formula & space group & method & result \\
\hline
TaTiNb16 & C2/m & PET-MAD-S 1.6 (machine-learned potential) & unit cell volume 654.1 Å³; number of formula units Z 2 \\
ZrBiSe & Immm & r2SCAN & unit cell volume 300.9 Å³; number of formula units Z 4 \\
Mn$_{3}$Fe$_{2}$F$_{12}$ & No. 177 & r²SCAN+U & unit cell volume (Z = 1) 308.7 Å³; volume per atom 18.16 Å³ \\
Rb2SrIn & P4/mmm & mBEEF & unit cell volume 232.8 Å³; number of formula units Z 1 \\
Tb2Pd7Au7 & P222 & r2SCAN & unit cell volume (Z = 1) 274.7 Å³ \\
LaYNi2Ge4 & Amm2 & PET-OMAD-S (machine-learned potential) & unit cell volume (Z = 2) 288.3 Å³ \\
Hf$_{2}$FeCo$_{2}$IrAl$_{2}$ & No. 115 & r2SCAN & unit cell volume 113.4 Å³; number of formula units Z 1 \\
Hf$_{2}$RuPt$_{5}$ & No. 55 & r2SCAN & unit cell volume (16 atoms) 253.4 Å³ \\